Computed values

| Formula | Space group | Theory | Result |
|---|---|---|---|
| Cu3Mn(PO4)4 | Pm | r2SCAN+U | electric field gradient V$_{zz}$ at Mn 1.29 ×10²¹ V/m²; η$_Q$(Mn) 0.33; absolute value of eQV_zz/h at the manganese nucleus 10.3 MHz; highest Mn NQR frequency 3.02 MHz |
| UCl₄F | No. 87 | r2SCAN+rVV10 | electric field gradient V$_{zz}$ at Cl 5.26 ×10²¹ V/m²; η$_Q$(Cl) 0.46; absolute value of eQV_zz/h at the chlorine nucleus 10.4 MHz; highest Cl NQR frequency 5.37 MHz; electric field gradient V$_{zz}$ at F 6.66 ×10²¹ V/m²; η$_Q$(F) 0.00 |
| CsGdCr$_2$O$_8$ | P$\bar{3}$m1, no. 164 | r2SCAN meta-GGA | electric field gradient V$_{zz}$ at Cs -3.27 ×10²¹ V/m²; η$_Q$(Cs) 0.00; absolute value of eQV_zz/h at the cesium nucleus 0.271 MHz; highest Cs NQR frequency 0.058 MHz; electric field gradient V$_{zz}$ at Gd -8.66 ×10²¹ V/m²; η$_Q$(Gd) 0.00 |
| Ti$_2$SnTaO$_8$ | Cmmm, no. 65 | r2SCAN+U | electric field gradient V$_{zz}$ at Ti 3.93 ×10²¹ V/m²; η$_Q$(Ti) 0.27; absolute value of eQV_zz/h at the titanium nucleus 23.5 MHz; highest Ti NQR frequency 5.00 MHz; electric field gradient V$_{zz}$ at Sn -9.01 ×10²¹ V/m²; η$_Q$(Sn) 0.70 |
| Ba$_5$Cu | Cm, no. 8 | r2SCAN meta-GGA | electric field gradient V$_{zz}$ at Cu 3.18 ×10²¹ V/m²; η$_Q$(Cu) 0.23; absolute value of eQV_zz/h at the copper nucleus 16.9 MHz; highest Cu NQR frequency 8.53 MHz |
| C49 ZrSi$_2$ | - | r2SCAN meta-GGA | electric field gradient V$_{zz}$ at Zr -1.16 ×10²¹ V/m²; η$_Q$(Zr) 0.39; absolute value of eQV_zz/h at the zirconium nucleus 4.93 MHz; highest Zr NQR frequency 1.44 MHz |
| Rb2SnSi3O9 | P63/m | r2SCAN meta-GGA | electric field gradient V$_{zz}$ at Rb 6.98 ×10²¹ V/m²; η$_Q$(Rb) 0.00; absolute value of eQV_zz/h at the rubidium nucleus 22.5 MHz; highest Rb NQR frequency 11.3 MHz; electric field gradient V$_{zz}$ at Sn -2.22 ×10²¹ V/m²; η$_Q$(Sn) 0.00 |
| Cs$_2$AgGa$_3$F$_{12}$ | R$\bar{3}$m, no. 166 | r2SCAN meta-GGA | electric field gradient V$_{zz}$ at Cs -2.27 ×10²¹ V/m²; η$_Q$(Cs) 0.00; absolute value of eQV_zz/h at the cesium nucleus 0.188 MHz; highest Cs NQR frequency 0.040 MHz; electric field gradient V$_{zz}$ at Ag 4.10 ×10²¹ V/m²; η$_Q$(Ag) 0.00 |
| CoPS | Pbca, no. 61 | r2SCAN meta-GGA | electric field gradient V$_{zz}$ at Co -2.11 ×10²¹ V/m²; η$_Q$(Co) 0.08; absolute value of eQV_zz/h at the cobalt nucleus 21.4 MHz; highest Co NQR frequency 4.58 MHz; electric field gradient V$_{zz}$ at P 9.77 ×10²¹ V/m²; η$_Q$(P) 0.16 |
| ScZnGe | Pnma | r2SCAN meta-GGA | electric field gradient V$_{zz}$ at Sc -0.92 ×10²¹ V/m²; η$_Q$(Sc) 0.11; absolute value of eQV_zz/h at the scandium nucleus 4.89 MHz; highest Sc NQR frequency 1.05 MHz; electric field gradient V$_{zz}$ at Zn 2.41 ×10²¹ V/m²; η$_Q$(Zn) 0.17 |
| CsKZnSn | P2$_1$/m, no. 11 | r2SCAN meta-GGA | electric field gradient V$_{zz}$ at Cs -4.80 ×10²¹ V/m²; η$_Q$(Cs) 0.51; absolute value of eQV_zz/h at the cesium nucleus 0.398 MHz; highest Cs NQR frequency 0.083 MHz; electric field gradient V$_{zz}$ at K 0.68 ×10²¹ V/m²; η$_Q$(K) 0.05 |
| Sr2(CN2)Br2 | C2/m | r2SCAN meta-GGA | electric field gradient V$_{zz}$ at Sr 2.58 ×10²¹ V/m²; η$_Q$(Sr) 0.78; absolute value of eQV_zz/h at the strontium nucleus 19.1 MHz; highest Sr NQR frequency 3.01 MHz; electric field gradient V$_{zz}$ at C -4.21 ×10²¹ V/m²; η$_Q$(C) 0.05 |
| Sr$_2$RhAl$_3$ | P6$_3$/mmc, no. 194 | r2SCAN meta-GGA | electric field gradient V$_{zz}$ at Al -2.14 ×10²¹ V/m²; η$_Q$(Al) 0.17; absolute value of eQV_zz/h at the aluminum nucleus 7.59 MHz; highest Al NQR frequency 2.26 MHz |
| PmScS$_3$ | Pnma, no. 62 | r2SCAN meta-GGA | electric field gradient V$_{zz}$ at Sc 1.43 ×10²¹ V/m²; η$_Q$(Sc) 0.42; absolute value of eQV_zz/h at the scandium nucleus 7.59 MHz; highest Sc NQR frequency 1.60 MHz |
| BiVO3 | P21/c | r2SCAN+U | electric field gradient V$_{zz}$ at Bi -15.2 ×10²¹ V/m²; η$_Q$(Bi) 0.58; absolute value of eQV_zz/h at the bismuth nucleus 155 MHz; highest Bi NQR frequency 25.2 MHz |
| Ba$_3$GdScS$_6$ | R$\bar{3}$c, no. 167 | r2SCAN+rVV10 | electric field gradient V$_{zz}$ at Ba 5.55 ×10²¹ V/m²; η$_Q$(Ba) 0.06; absolute value of eQV_zz/h at the barium nucleus 31.7 MHz; highest Ba NQR frequency 15.9 MHz; electric field gradient V$_{zz}$ at Gd -19.1 ×10²¹ V/m²; η$_Q$(Gd) 0.00 |
| CuF$_2$ | Cmmm, no. 65 | r2SCAN+U | electric field gradient V$_{zz}$ at Cu -19.4 ×10²¹ V/m²; η$_Q$(Cu) 0.28; absolute value of eQV_zz/h at the copper nucleus 103 MHz; highest Cu NQR frequency 52.4 MHz |
| TlBa$_2$YS$_5$ | Cmc2$_1$, no. 36 | r2SCAN+rVV10 | electric field gradient V$_{zz}$ at Tl 35.1 ×10²¹ V/m²; η$_Q$(Tl) 0.64; electric field gradient V$_{zz}$ at Y -2.57 ×10²¹ V/m²; η$_Q$(Y) 0.28 |
| Ba$_2$Au$_3$InSn$_4$ | P$\bar{4}$m2, no. 115 | r2SCAN meta-GGA | electric field gradient V$_{zz}$ at Ba 4.49 ×10²¹ V/m²; η$_Q$(Ba) 0.62; absolute value of eQV_zz/h at the barium nucleus 25.6 MHz; highest Ba NQR frequency 13.6 MHz; electric field gradient V$_{zz}$ at In -10.2 ×10²¹ V/m²; η$_Q$(In) 0.00 |
| SrLaMnSbO$_6$ | Pc, no. 7 | r2SCAN+U | electric field gradient V$_{zz}$ at Sr -5.09 ×10²¹ V/m²; η$_Q$(Sr) 0.40; absolute value of eQV_zz/h at the strontium nucleus 37.5 MHz; highest Sr NQR frequency 6.18 MHz; electric field gradient V$_{zz}$ at La -11.4 ×10²¹ V/m²; η$_Q$(La) 0.31 |
| Ba$_2$Sr$_7$ | P$\bar{3}$m1, no. 164 | r2SCAN meta-GGA | electric field gradient V$_{zz}$ at Ba 0.09 ×10²¹ V/m²; η$_Q$(Ba) 0.41; absolute value of eQV_zz/h at the barium nucleus 0.537 MHz; highest Ba NQR frequency 0.276 MHz |
| Na$_4$Li$_2$SnO$_5$ | I4mm, no. 107 | r2SCAN meta-GGA | electric field gradient V$_{zz}$ at Na -1.22 ×10²¹ V/m²; η$_Q$(Na) 0.53; absolute value of eQV_zz/h at the sodium nucleus 3.07 MHz; highest Na NQR frequency 1.61 MHz; electric field gradient V$_{zz}$ at Li 0.062 ×10²¹ V/m²; η$_Q$(Li) 0.23 |
| CaYCu$_4$Si$_4$ | P4/mmm, no. 123 | r2SCAN meta-GGA | electric field gradient V$_{zz}$ at Ca 0.41 ×10²¹ V/m²; η$_Q$(Ca) 0.00; absolute value of eQV_zz/h at the calcium nucleus 0.408 MHz; highest Ca NQR frequency 0.087 MHz; electric field gradient V$_{zz}$ at Y 1.74 ×10²¹ V/m²; η$_Q$(Y) 0.00 |
| Rb$_3$NaNp$_3$S$_8$ | R$\bar{3}$m, no. 166 | r2SCAN+rVV10 | electric field gradient V$_{zz}$ at Rb -5.25 ×10²¹ V/m²; η$_Q$(Rb) 0.70; absolute value of eQV_zz/h at the rubidium nucleus 16.9 MHz; highest Rb NQR frequency 9.13 MHz; electric field gradient V$_{zz}$ at Na 0.41 ×10²¹ V/m²; η$_Q$(Na) 0.09 |
| Chevrel phase HoMo$_6$Se$_8$ | - | r2SCAN meta-GGA | electric field gradient V$_{zz}$ at Mo 3.23 ×10²¹ V/m²; η$_Q$(Mo) 0.97; absolute value of eQV_zz/h at the molybdenum nucleus 1.72 MHz; highest Mo NQR frequency 0.457 MHz |
| La$_6$SnAs$_2$Te$_3$ | C2/m, no. 12 | r2SCAN+rVV10 | electric field gradient V$_{zz}$ at Sn 1.68 ×10²¹ V/m²; η$_Q$(Sn) 0.14; electric field gradient V$_{zz}$ at As 1.10 ×10²¹ V/m²; η$_Q$(As) 0.90; absolute value of eQV_zz/h at the arsenic nucleus 8.24 MHz; highest As NQR frequency 4.64 MHz |
| C8H4CaO4 | P21/c | r2SCAN+rVV10 | electric field gradient V$_{zz}$ at Ca -1.64 ×10²¹ V/m²; η$_Q$(Ca) 0.58; absolute value of eQV_zz/h at the calcium nucleus 1.62 MHz; highest Ca NQR frequency 0.334 MHz |
| LaMg5Ag4 | P4/mmm | r2SCAN meta-GGA | electric field gradient V$_{zz}$ at La -17.8 ×10²¹ V/m²; η$_Q$(La) 0.00; absolute value of eQV_zz/h at the lanthanum nucleus 88.8 MHz; highest La NQR frequency 19.0 MHz |
| Sr$_2$Pt$_4$SnSi$_3$ | P$\bar{4}$m2, no. 115 | r2SCAN meta-GGA | electric field gradient V$_{zz}$ at Sr 3.04 ×10²¹ V/m²; η$_Q$(Sr) 0.05; absolute value of eQV_zz/h at the strontium nucleus 22.5 MHz; highest Sr NQR frequency 3.74 MHz; electric field gradient V$_{zz}$ at Sn -15.9 ×10²¹ V/m²; η$_Q$(Sn) 0.00 |
| RbPuH$_2$Br$_8$ | P$\bar{1}$, no. 2 | r2SCAN+rVV10 | electric field gradient V$_{zz}$ at Rb -1.11 ×10²¹ V/m²; η$_Q$(Rb) 0.29; absolute value of eQV_zz/h at the rubidium nucleus 3.57 MHz; highest Rb NQR frequency 1.81 MHz; electric field gradient V$_{zz}$ at H 1.60 ×10²¹ V/m²; η$_Q$(H) 0.02 |
| LiTl2AgTe2 | Ibam | r2SCAN+rVV10 | electric field gradient V$_{zz}$ at Ag -1.12 ×10²¹ V/m²; η$_Q$(Ag) 0.50; electric field gradient V$_{zz}$ at Te 12.9 ×10²¹ V/m²; η$_Q$(Te) 0.85 |
| SrMnRhGe$_2$ | I$\bar{4}$m2, no. 119 | r2SCAN meta-GGA | electric field gradient V$_{zz}$ at Sr -2.76 ×10²¹ V/m²; η$_Q$(Sr) 0.21; absolute value of eQV_zz/h at the strontium nucleus 20.3 MHz; highest Sr NQR frequency 3.38 MHz; electric field gradient V$_{zz}$ at Mn 1.45 ×10²¹ V/m²; η$_Q$(Mn) 0.35 |